Calculated properties

r2SCAN run on ScRhSi3 (Cmmm) finished: resistivity–mean free path product along the worst axis = 34.0 ×10⁻¹⁶ Ω m²
r2SCAN run on Y3AgIn (Cmcm) finished: resistivity–mean free path product along the worst axis = 166 ×10⁻¹⁶ Ω m²
r2SCAN run on V2RuB2 (Cmmm) finished: resistivity–mean free path product along the worst axis = 10.2 ×10⁻¹⁶ Ω m²
r2SCAN run on SrZn2Al (Pnma) finished: resistivity–mean free path product along the worst axis = 30.1 ×10⁻¹⁶ Ω m²